First-principles data

r2SCAN+U predicts that YMoO3 (space group No. 62) (for T = 300 K) has a percentage ratio of third-order to harmonic forces under classical thermal sampling of 15, a four-phonon share of heat-carrying phonon scattering in per cent of 28 and a tunnelling contribution as a percentage of thermal conductivity of 31.

r2SCAN+rVV10 gives YScSe3 (space group No. 146) (for T = 300 K) a percentage ratio of third-order to harmonic forces under classical thermal sampling of 18, a four-phonon share of heat-carrying phonon scattering in per cent of 4 and a tunnelling contribution as a percentage of thermal conductivity of 5.